Computed values

Compound  Symmetry  Method  Result
Mg2La  Immm  PET-MAD-S 1.6 (machine-learned potential)  unit cell volume (Z = 2) 165.9 Å³
BaCa3Si8  R32  PET-MAD-S 1.6 (machine-learned potential)  volume of the unit cell (hexagonal axes) 802.6 Å³; number of formula units Z 3
B1 calcium polonide  -  PET-MAD-S 1.6 (machine-learned potential)  conventional cell volume (Z = 4) 276.5 Å³
TaAlSi  Fdd2  DFT (r2SCAN)  unit cell volume (Z = 8) 368.3 Å³
In2AlP2As  P3m1  MACE-MPA-0+D3(BJ) (machine-learned potential)  cell volume (6 atoms) 147.4 Å³; volume per atom 24.57 Å³
CaPbTeO6  P42nm  r²SCAN+rVV10  unit cell volume 237.4 Å³; number of atoms in the cell 18
Au3In  Pmmn  PET-OMAD-S (machine-learned potential)  cell volume (8 atoms) 142.8 Å³; volume per atom 17.85 Å³
Mg2Cr4SeS7  R3m  DFT (r2SCAN)  unit cell volume (hexagonal axes) 806.4 Å³; number of formula units Z 3
AlBAs2  P-4m2  PET-MAD-S 1.6 (machine-learned potential)  cell volume V 72.73 Å³; number of atoms in the cell 4; volume per atom 18.18 Å³
YCu3B2  P6/mmm  r²SCAN-L  unit cell volume (6 atoms) 72.30 Å³; volume per atom 12.05 Å³
Zr4Rh4Bi3Sb  P-43m  DFT (PBEsol)  volume of the conventional unit cell (12 atoms) 254.0 Å³
Pt4BiSb3Se4  Cm  DFT (PBEsol)  cell volume V (Z = 2) 536.7 Å³
BaMgPdCd  R3m  r²SCAN+SOC  volume of the conventional unit cell (hexagonal axes, Z = 3) 341.7 Å³
ZnSnPAs  P3m1  DFT (PBEsol)  unit-cell volume 94.46 Å³; number of atoms in the cell 4; volume per atom 23.62 Å³
ThSiO4 (thorium silicate)  I41/amd  DFT (r2SCAN)  volume of the conventional unit cell 323.8 Å³; number of formula units Z 4
AuPS2  Pm  HSE06+D3  unit cell volume (Z = 1) 91.92 Å³
HfZrZn  I4mm  MACE-MPA-0 (machine-learned potential)  volume of the unit cell (Z = 2) 119.9 Å³; volume per atom 19.99 Å³
IrSn2  Fm-3m  r²SCAN+SOC  cell volume (Z = 4) 258.3 Å³; volume per atom 21.52 Å³
Li2F  P-3m1  DFT (r2SCAN)  cell volume 35.54 Å³; number of atoms in the cell 3
elpasolite Rb2NaAlF6  Fm-3m  DFT (PBE)  volume of the conventional unit cell (40 atoms) 601.7 Å³; volume per atom 15.04 Å³
GaSc3O6  R3  SevenNet-0 (machine-learned potential)  unit-cell volume (hexagonal axes) 344.1 Å³; number of formula units Z 3
RaMgCrF7  P21/c  r²SCAN+U  cell volume V 536.4 Å³; number of atoms in the cell 40
SnH3Cl  Cmc21  r²SCAN+D3(BJ)  volume of the unit cell (Z = 4) 358.8 Å³
La3NiSn3Ge2  P-62m  DFT (r2SCAN)  unit cell volume 223.4 Å³; number of atoms in the cell 9